Calculated properties

PBEsol+DMFT run on Ta4Au, (001) film, about 11 Å thick ({110} on the underlying cubic axes), with V for the outermost Ta finished: electronic specific heat coefficient = 30.885 mJ/(mol K²)
DFT (r2SCAN) run on tetragonal SrY3Mg4 (P4/mmm, No. 123) finished: hull distance = 48 meV atom⁻¹, cohesive energy = 2.68 eV per atom, electronic density of states at the Fermi level N(E_F) = 0.88 per eV per atom, bare Sommerfeld coefficient = 16.72 mJ/(mol K²), mass per unit volume = 3.16 g/cm3
PBEsol+DMFT run on cubic VCo2Pb (Fm-3m, No. 225) finished: electronic specific heat coefficient = 50.16 mJ/(mol K²)
r²SCAN+rVV10 run on glassy boron-carbon-nitrogen-hydrogen (48 at.% B, 8 at.% C, 39 at.% N and 5 at.% H, ρ = 3.013 g/cm³) (remark: a learned potential made the glass; the glass is under strong stress) finished: vibrational entropy at 300 K = 0.598 k_B per atom, E_ZPE = 158 meV atom⁻¹
DFT (r2SCAN) run on orthorhombic Nd3RuO7 (Amm2, No. 38) finished: heat capacity at 50 K and constant volume = 43 J/(mol K), heat capacity at 100 K and constant volume = 98 J/(mol K), heat capacity at 200 K and constant volume = 180 J/(mol K), heat capacity at 298 K and constant volume = 220 J/(mol K), heat capacity at 600 K and constant volume = 258 J/(mol K), heat capacity at 1000 K and constant volume = 268 J/(mol K)
DFT (PBEsol) run on cubic TiAg3Te4 (P-43m, No. 215) finished: min. optical phonon freq. at Γ (imag. as negative) = 32.39 1/cm, orientation-averaged linear thermal expansion coefficient α_L(300 K) = 11.28 ppm/°C, mode-averaged Grüneisen parameter at T = 300 K = 0.402, Cp (300 K) = 197.12 J/(mol K), entropy at 298.15 K = 368.08 J/(mol K)
PBEsol+DMFT run on orthorhombic Ba4NiAgO8 (Cmmm, No. 65) finished: electronic specific heat coefficient = 3.84 mJ/(mol K²)
PBEsol+DMFT run on SrPbCu2O2Te2 (P3m1) finished: electronic specific heat coefficient = 7.792 mJ/(mol K²)
PBEsol+DMFT run on cubic RhNiP (F-43m, No. 216) finished: electronic specific heat coefficient = 4.038 mJ/(mol K²)
DFT (LDA) run on cubic Fe (Fm-3m, No. 225), under 5 GPa (remark: doubtful) finished: orientation-averaged linear thermal expansion coefficient α_L(300 K) = 7.828 ppm/°C, mode-averaged Grüneisen parameter at T = 300 K = 2.092, Cp (300 K) = 23.88 J/(mol K), entropy at 298.15 K = 25.02 J/(mol K); vs experiment: Fe (Im-3m) at ambient pressure: Grüneisen parameter 1.68 (298 K, thermal expansion); Fe (alpha, Im-3m) at ambient pressure: linear thermal expansion coefficient 12.1 10⁻⁶/K; Fe (bcc, Im-3m) at ambient pressure: heat capacity 25.7 J/(mol K) (293 K); Fe (α cubic, Im-3m) at ambient pressure: standard entropy 27 J/(mol K)
PBEsol+DMFT run on NiTe (R-3m), +1% uniaxial strain along [1-100] finished: electronic specific heat coefficient = 3.992 mJ/(mol K²)
PET-OMAD-S (machine-learned potential) run on orthorhombic CdAs2 (Pna21, No. 33) finished: min. optical phonon freq. at Γ (imag. as negative) = 33.37 1/cm, orientation-averaged linear thermal expansion coefficient α_L(300 K) = 6.246 ppm/°C, mode-averaged Grüneisen parameter at T = 300 K = 0.608, Cp (300 K) = 71.52 J/(mol K), entropy at 298.15 K = 119.73 J/(mol K)
PBEsol+DMFT run on tetragonal Rh2CuAl3 (P4/mmm, No. 123) finished: electronic specific heat coefficient = 3.576 mJ/(mol K²)
DFT (r2SCAN) run on monoclinic Cu2Au6Ge (C2/m, No. 12) finished: hull distance = 66 meV atom⁻¹, cohesive energy = 3.54 eV per atom, electronic density of states at the Fermi level N(E_F) = 0.29 per eV per atom, bare Sommerfeld coefficient = 6.12 mJ/(mol K²), mass per unit volume = 15.71 g/cm3, formation energy with SOC = 0.031 eV per atom
DFT (r2SCAN) run on orthorhombic Ba3MgGeN4 (Pnna, No. 52) finished: heat capacity at 50 K and constant volume = 54.0 J/(mol K), heat capacity at 100 K and constant volume = 101.7 J/(mol K), heat capacity at 200 K and constant volume = 159.3 J/(mol K), heat capacity at 298 K and constant volume = 187.2 J/(mol K), heat capacity at 600 K and constant volume = 213.3 J/(mol K), heat capacity at 1000 K and constant volume = 220.5 J/(mol K)
PBEsol+DMFT run on monoclinic Pt2NiAgCo8 (P2/m, No. 10), +2% uniaxial strain parallel to [010] finished: electronic specific heat coefficient = 256.2 mJ/(mol K²)